| Compound | Functional | Interfacial energy γ [J/m^2] |
|---|---|---|
| CdS(0001) covered by MoB | r2SCAN | 1.57 |
| H-terminated diamond(001) covered by CuAl₂ | r2SCAN | 1.33 |
| AlN(10-10) covered by Re₃B | r2SCAN | 3.17 |
| Ge(001) covered by Hf₅Si₃ | r2SCAN | 0.599 |